crystal, symmetry, theory, result
trigonal SrMg₂As₂, "P-3m1, trigonal", r2SCAN+rVV10, conventional cell volume (Z = 1) 123.9 Å³; volume per atom 24.78 Å³
rhombohedral TiNb₄C₂N₃, "R-3m, rhombohedral", PBE, "conventional cell volume (hexagonal axes, Z = 3) 323.3 Å³; volume per atom 10.78 Å³"
hexagonal NiCu, "P-6m2, hexagonal", PET-OMat-S (machine-learned potential), conventional cell volume (2 atoms) 22.39 Å³
In4AsP3, P-43m, PET-OMat-S (machine-learned potential), conventional cell volume 217.8 Å³; number of atoms in the cell 8; volume per atom 27.22 Å³
orthorhombic Sm₅Zn, "Cmcm, orthorhombic", r²SCAN, conventional cell volume 737.0 Å³; number of formula units Z 4
monoclinic SiGe₃S₄, "Cm, monoclinic", vdW-DF3-opt2, conventional cell volume 374.5 Å³; number of atoms in the cell 16
tetragonal AgCdPS₄, "I-4, tetragonal", HSE06, conventional cell volume (14 atoms) 347.6 Å³
monoclinic MgGeAl₂In₂O₈, "Cm, monoclinic", PBEsol, conventional cell volume (Z = 2) 319.8 Å³
33R-SiC, -, MEAM (force field), "conventional cell volume (hexagonal axes, Z = 33) 683.3 Å³"
tetragonal V₇Cr, "I4/mmm, tetragonal", HSE06, conventional cell volume 204.0 Å³; number of atoms in the cell 16
rhombohedral La₂MnAlO₆, "R-3, rhombohedral", r²SCAN, conventional cell volume (hexagonal axes) 344.7 Å³; number of atoms in the cell 30; volume per atom 11.49 Å³
tetragonal LaCu₂BiO₂S₂, "P4mm, tetragonal", PBEsol, conventional cell volume (8 atoms) 127.5 Å³
rhombohedral LaYSbAs, "R3m, rhombohedral", PET-OMAD-S (machine-learned potential), conventional cell volume (hexagonal axes) 344.8 Å³; number of atoms in the cell 12; volume per atom 28.74 Å³
triclinic Hf₇Ru(P₂O₇)₈, "P1, triclinic", r²SCAN, conventional cell volume 1141 Å³; number of atoms in the cell 80
hexagonal MgS, "P6₃mc, hexagonal", PBEsol, conventional cell volume (8 atoms) 180.2 Å³
Cr4MoN3, P63/mmc, PBEsol, conventional cell volume (Z = 2) 155.6 Å³